Computed values

We ran DFT (PBEsol) on FeMn3Pd3 in Cm (remark: not the ground state) and found that its density of states within about 0.2 eV of the Fermi level is 0.773 states/eV per atom, its spin polarisation near the Fermi level is -43.10 % and its largest spin moment on one atom is 3.812 μB. We ran MGGAC on a (11-20) film of LiZrSe2 (about 11 Å thick, with Te for the outermost Se) and found that its density of states within about 0.2 eV of the Fermi level is 0.317 states/eV per atom. We ran DFT (PBEsol) on Hf2O in P-3m1 and found that its density of states within about 0.2 eV of the Fermi level is 0.264 states/eV per atom, its mean Fermi velocity is 5.849 10⁵ m/s, its shear modulus (Hill average) is 108.5 GPa, its Young's modulus (Hill average) is 274.3 GPa, its elastic constant C11 is 340.8 GPa and its elastic constant C12 is 108.8 GPa. We ran PBEsol+SOC on Au5PbGe in P4/mmm and found that its density of states within about 0.2 eV of the Fermi level is 0.342 states/eV per atom. When SrYAu2Ga2 in P-3m1 is calculated with LDA+U, the density of states within about 0.2 eV of the Fermi level is 0.514 states/eV per atom. We ran DFT-LDA on In4BiSe3 in I4/mmm and found that its density of states within about 0.2 eV of the Fermi level is 0.377 states/eV per atom. When Mg2Y3 in P4/mmm (at 4.5 GPa) is calculated with optPBE-vdW, the density of states within about 0.2 eV of the Fermi level is 1.222 states/eV per atom. When Ta5W in P4/mmm is calculated with r²SCAN+rVV10, the density of states within about 0.2 eV of the Fermi level is 1.056 states/eV per atom. When TaW2 in Cmme is calculated with LAK, the density of states within about 0.2 eV of the Fermi level is 0.543 states/eV per atom. When ScNb2Si2 in P4/mbm is calculated with r2SCAN meta-GGA, the density of states within about 0.2 eV of the Fermi level is 0.422 states/eV per atom. When HfAl2Mn3 in P4/mmm (+1.8% shear strain between [100] and [001]) is calculated with PBEsol+SOC, the density of states within about 0.2 eV of the Fermi level is 1.040 states/eV per atom, the largest spin moment on one atom is 2.752 μB and the largest orbital moment on one atom, in size is 0.032 μB. We ran r²SCAN+rVV10 on a L10 VRh(1 1 0) slab (15.3 Å film) and found that its density of states within about 0.2 eV of the Fermi level is 1.011 states/eV per atom. When Sn2Si3C4Ge in I-4m2 is calculated with TM, the density of states within about 0.2 eV of the Fermi level is 0.152 states/eV per atom. We ran MVS on CoPd5 in P-6m2 (+0.8% biaxial strain in the (0001) plane) and found that its density of states within about 0.2 eV of the Fermi level is 1.130 states/eV per atom, its spin polarisation near the Fermi level is -72.17 % and its largest spin moment on one atom is 2.252 μB. We ran r2SCAN meta-GGA on Ta4CoW5 in P4/mmm (on the lattice of Ta4NbW5) and found that its density of states within about 0.2 eV of the Fermi level is 0.547 states/eV per atom, its spin polarisation near the Fermi level is 6.70 % and its largest spin moment on one atom is 1.858 μB. We ran DFT-LDA on V2TeSe6 in P-31m and found that its density of states within about 0.2 eV of the Fermi level is 1.010 states/eV per atom, its spin polarisation near the Fermi level is 93.92 % and its largest spin moment on one atom is 1.177 μB.